Calculated properties

Crystal, Symmetry, Case, Functional, Remark, Result
AlO6TeY, P-31c, Mg atom occupying an Al lattice site, DD-RSH-CAM, further charges may be stable, (0/1−) CTL above the VBM 2.29 eV; (0/1−) CTL below the CBM 5.22 eV
Au2N2Sr5, C2/m, -, r2SCAN+rVV10, -, formation energy per atom -0.67 eV atom⁻¹
Ta3NbMn2Ru6, I4mm, -, MS-PBEl, doubtful: it includes the strain energy of another functional's geometry, formation energy per atom -0.34 eV atom⁻¹
GeHgTe, P3m1, -, r2SCAN + spin-orbit coupling, "The undoped crystal's own electrons and holes change the coefficient by 10 μV/K or more up to 10²¹ per cm³ at 300 K, up to 10²¹ at 600 K and up to 10²¹ at 900 K, and the second set's often at heavier doping and lower temperature too. Those values, of which some even have their sign reversed, hang on the overlap, and on giving electrons and holes the same relaxation time. r2SCAN can close a real gap. HSE06 gives these bands no gap", S_undoped(300 K) with DOS scattering -6 uV/K; S_undoped(600 K) with DOS scattering -9 uV/K; S_undoped(900 K) with DOS scattering -12 uV/K
AgPS4, P-1, -, r2SCAN+rVV10, -, nearest-neighbour P–S distance 2.03 Å; nearest-neighbour Ag–S distance 2.37 Å
Mg2P2Zn, P3m1, -, DFT-r2SCAN, -, mean Mg Bader volume 6.1 Å³; mean Zn Bader volume 15.0 Å³; mean P Bader volume 32.2 Å³
CrP4, C2/c, -, HSE06+D3, -, calculated electronic band gap 0.81 eV
Ge2SiSn, Cm, "neutral Sn antisite on the Si site (site 2 of 4), relative to the pure elements, supercell of 32 atoms", PET-MAD-S 1.6 (machine-learned potential), -, E_f 0.07 eV